Q: What does PET-OMAD-S (machine-learned potential) give for MgScNO (P4/mmm)?
A: The lowest zone-center optical phonon frequency (negative if imaginary) is 249.5 cm-1, the coefficient of linear expansion at room temperature averaged over the three principal axes is 8.846 ppm/K, the CTE perpendicular to c at room temperature is 10.25 ppm/K, the linear thermal expansion coefficient parallel to the c axis at room temperature is 6.042 ppm/K, the average Grüneisen parameter at room temperature is 1.595 and the constant-pressure heat capacity at room temperature is 77.16 J/(mol K).

Task: estimate the PET-OMAD-S (machine-learned potential) result for tetragonal RbLiS (No. 129).
Answer: lowest zone-center optical phonon frequency (negative if imaginary) 74.81 cm-1, coefficient of linear expansion at room temperature averaged over the three principal axes 29.11 ppm/K, CTE perpendicular to c at room temperature 35.11 ppm/K, linear thermal expansion coefficient parallel to the c axis at room temperature 17.12 ppm/K, average Grüneisen parameter at room temperature 1.370 and constant-pressure heat capacity at room temperature 71.10 J/(mol K)

Q: What does r²SCAN give for monoclinic BaAs2P (No. 12)?
A: The lowest zone-center optical phonon frequency (negative if imaginary) is 55.16 cm-1, the coefficient of linear expansion at room temperature averaged over the three principal axes is 13.15 ppm/K, the average Grüneisen parameter at room temperature is 1.143, the constant-pressure heat capacity at room temperature is 94.36 J/(mol K) and the entropy S at T = 298.15 K is 147.24 J/(mol K).

Q: What does r²SCAN give for cubic MgHfPd2 (No. 225)?
A: The lowest zone-center optical phonon frequency (negative if imaginary) is 102.1 cm-1, the coefficient of linear expansion at room temperature averaged over the three principal axes is 11.20 ppm/K, the average Grüneisen parameter at room temperature is 2.011, the constant-pressure heat capacity at room temperature is 98.60 J/(mol K) and the entropy S at T = 298.15 K is 154.48 J/(mol K).

Q: What does r²SCAN give for cubic Zr3Ga (No. 223)?
A: The lowest zone-center optical phonon frequency (negative if imaginary) is 122.2 cm-1, the coefficient of linear expansion at room temperature averaged over the three principal axes is 9.216 ppm/K, the average Grüneisen parameter at room temperature is 1.472, the constant-pressure heat capacity at room temperature is 99.84 J/(mol K) and the entropy S at T = 298.15 K is 148.96 J/(mol K).

Task: estimate the PET-OMAD-S (machine-learned potential) result for Cu2CdSiS4 (I-42m).
Answer: lowest zone-center optical phonon frequency (negative if imaginary) 61.02 cm-1, coefficient of linear expansion at room temperature averaged over the three principal axes 6.405 ppm/K, average Grüneisen parameter at room temperature 0.799, constant-pressure heat capacity at room temperature 177.36 J/(mol K) and entropy S at T = 298.15 K 241.20 J/(mol K)

Task: estimate the PET-OMAD-S (machine-learned potential) result for tetragonal V2In (No. 139).
Answer: lowest zone-center optical phonon frequency (negative if imaginary) 158.0 cm-1, coefficient of linear expansion at room temperature averaged over the three principal axes 8.835 ppm/K, average Grüneisen parameter at room temperature 1.454, constant-pressure heat capacity at room temperature 70.65 J/(mol K) and entropy S at T = 298.15 K 91.35 J/(mol K)

Q: What does GGA-PBEsol give for orthorhombic InAl5As6 (No. 21)?
A: The lowest zone-center optical phonon frequency (negative if imaginary) is 64.41 cm-1, the ⟨ε∞⟩ is 10.20, the coefficient of linear expansion at room temperature averaged over the three principal axes is 4.074 ppm/K, the average Grüneisen parameter at room temperature is 0.541, the constant-pressure heat capacity at room temperature is 269.2 J/(mol K) and the entropy S at T = 298.15 K is 353.8 J/(mol K).